DFT results

PET-OMat-S (machine-learned potential) gives tetragonal In5AlN6 (space group P-4m2) a κl,avg (300 K) of 54.54 W/m-K, a lattice thermal conductivity perpendicular to the c axis at room temperature of 61.47 W/m-K, a κL along the c axis at room temperature of 40.69 W/m-K and an isotopically pure lattice thermal conductivity κ_pure at room temperature, averaged over x, y and z of 54.94 W/m-K.